Simulation summary

compound; symmetry; case; theory; remark; result
Al2 Y1 Zn1; Cmcm; -; r²SCAN; -; volume 19.3 Å³ per atom
ordered ZnSe0.5S0.5; R3m; Se on the Zn site (Se_Zn), at (0, 0, 0), Wyckoff 3a; HSE06; further charges may be stable; "transition level above valence band (+2/+1) 0.29 eV; transition level below conduction band (+2/+1) 2.32 eV; transition level above valence band (+1/0) 0.63 eV; transition level below conduction band (+1/0) 1.99 eV; transition level above valence band (0/-2) 1.88 eV; transition level below conduction band (0/-2) 0.74 eV"
antiperovskite Mg3BiN; -; Co substituting for Mg (Co_Mg); HSE06; -; "transition level above valence band (0/-1) 0.90 eV; transition level below conduction band (0/-1) 0.36 eV"
K2Ag2NiCl6; C2/m; -; r2SCAN+U+rVV10 shifted to the HSE06 gap; -; "refractive index at long wavelengths 1.69; electronic permittivity 2.86; refractive index at 589 nm 1.72; birefringence at long wavelengths 0.057; birefringence at 589 nm 0.061; Abbe number 36"
F8 Hg2 In1 K1; P-1; -; r2SCAN with spin–orbit coupling; -; r2SCAN gap with the coupling 2.50 eV
Al23 Co14 Ge1; P1; -; r²SCAN; -; density of states within about 0.4 eV of the Fermi level 0.503 states/eV per atom
Co2 Ir1 La8; C2/m; -; r²SCAN; -; volume 31.5 Å³ per atom
Ti3Nb3Ge4; Amm2; -; r²SCAN; -; "states at the Fermi level per eV per atom of its element (Ti 3d) 0.54; states at the Fermi level per eV per atom of its element (Nb 4d) 0.49; states at the Fermi level per eV per atom of its element (Ge 4s) 0.007; states at the Fermi level per eV per atom of its element (Ge 4p) 0.081"
Al2 As1 Ga1 P2; I-4m2; +4.5% [110] uniaxial strain; r²SCAN; -; "lattice constant a 3.977 Å; lattice constant c 16.37 Å; density 3.347 g/cm³; mean distance to the nearest neighbour 2.401 Å; shortest distance from P to its first shell of neighbours 2.390 Å; longest distance from P to its first shell of neighbours 2.397 Å"
Cd5 K1 Ti1; P3m1; -; r²SCAN; -; formation energy -0.05 eV per atom
Au2 Ga2 La1 Zr1; P-6m2; -; r²SCAN; -; "mean Bader basin volume (La) 23.2 Å³; mean Bader basin volume (Zr) 14.7 Å³; mean Bader basin volume (Au) 25.9 Å³; mean Bader basin volume (Ga) 18.4 Å³"
Be1 S4 Zn3; I-42m; -; HSE06; -; "calculated least direct gap 4.00 eV; calculated band gap with spin-orbit coupling 3.98 eV"
C5 Fe1 O5; C2/c; pressurized to 3 GPa; HSE06+BSE; -; energy of the lowest bright exciton 2.691 eV
ordered CsBr0.25Cl0.75; Cmmm; -; r2SCAN+rVV10 shifted to the HSE06 gap; -; "refractive index at long wavelengths 1.59; electronic permittivity 2.53; refractive index at 589 nm 1.61; birefringence at long wavelengths 0.000; birefringence at 589 nm 0.001; Abbe number 45"
WC-type VN; P-6m2; -; r²SCAN; -; "resistivity rise at 300 K 0.58 % per K; resistivity at 77 K 0.62 μΩ cm; resistivity of 8nm wire along best of three axes at 300 K 86 μΩ cm; current weighted mean free path at 300 K 38 nm; Drude lifetime at 300 K 96 fs; electronic thermal conductivity by Wiedemann Franz at 300 K 37 W/(m K)"
F1 O4 Ru1 Sr1; C2/m; -; r²SCAN; -; "nearest neighbours (Ru–O) 1.70 Å; nearest neighbours (Ru–F) 2.34 Å; nearest neighbours (Sr–F) 2.37 Å"
O4 Rb1; Cmce; -; HSE06; -; sizes of the largest moments within atomic spheres (O) 0.46 μB
Ni0.476Co0.524Si2; Fm-3m; random alloy; r²SCAN; -; volume 12.6 Å³ per atom
Ba1 P2 Rh2; I4/mmm; -; r²SCAN; -; "unscreened plasma energy of free electrons 4.21 eV; least unscreened plasma energy over polarisations 3.66 eV; lowest plasmon 11.36 eV; sunlight absorbed by an opaque piece 53 %; daylight through a 10 nm film 42 %; width of hyperbolic range 0.00 eV"
Bi2 S1 Sb4 Te8; Cm; ultrathin sheet, 2L; HSE06+D3; -; "mean distance to the nearest neighbour 2.969 Å; height between the outermost atoms 17.72 Å; mean spacing of the layers 10.34 Å"
Ge5 Ir3 La2; Ibam; -; r²SCAN; -; "plasma frequency 2.39 eV; rms Fermi velocity 3.50 ×10⁵ m/s; resistivity times mean free path 33.6 ×10⁻¹⁶ Ω m²; lowest plasma frequency 2.25 eV; highest plasma frequency 2.57 eV; resistivity times mean free path along best axis 30.6 ×10⁻¹⁶ Ω m²"
Au2 Mg1 Sc1; Fm-3m; -; r²SCAN; -; net magnetic moment 0.00 μB per atom
Cu3Au-type HfIr3(100)/tetragonal CdZnTe2(001) [zincblende (100)] stack; -; -; r2SCAN+rVV10; -; "shortest distance across 2.49 Å; interface dipole 0.430 eV"
MgZnTe2; P-4m2; -; r2SCAN+rVV10; -; "rms displacement at 298 K (Mg, c) 0.130 Å; rms displacement at 298 K (Mg, perpendicular to c) 0.135 Å; rms displacement at 298 K (Zn, c) 0.137 Å; rms displacement at 298 K (Zn, perpendicular to c) 0.133 Å; rms displacement at 298 K (Te, c) 0.118 Å; rms displacement at 298 K (Te, perpendicular to c) 0.119 Å"